We ran DFT-r2SCAN on WZn6 (Fm-3m, no. 225) and found that its unit-cell volume is 441.6 Å³ and its number of atoms in the cell is 28.
We ran DFT-r2SCAN on Sc4MgPdAl2 (R-3m, no. 166) and found that its unit-cell volume (hexagonal axes, 24 atoms) is 476.2 Å³.